{"formula": "Cs2MnP2O7", "sg": "Pnma", "xc": "r2SCAN+U", "r.m.s. amplitude of vibration of cesium parallel to the a axis at 298 K [angstrom]": 0.149, "rms displacement of Cs along the b axis at 298 K [angstrom]": 0.145, "root mean square atomic displacement (Cs, ∥ c, 298 K) [angstrom]": 0.145, "r.m.s. amplitude of vibration of manganese parallel to the a axis at 298 K [angstrom]": 0.125, "rms displacement of Mn along the b axis at 298 K [angstrom]": 0.090, "root mean square atomic displacement (Mn, ∥ c, 298 K) [angstrom]": 0.113}
{"formula": "AlAsO4", "sg": "Cmmm", "xc": "r2SCAN", "r.m.s. amplitude of vibration of aluminum parallel to the a axis at 298 K [angstrom]": 0.052, "rms displacement of Al along the b axis at 298 K [angstrom]": 0.066, "root mean square atomic displacement (Al, ∥ c, 298 K) [angstrom]": 0.048, "r.m.s. amplitude of vibration of arsenic parallel to the a axis at 298 K [angstrom]": 0.043, "rms displacement of As along the b axis at 298 K [angstrom]": 0.053, "root mean square atomic displacement (As, ∥ c, 298 K) [angstrom]": 0.042}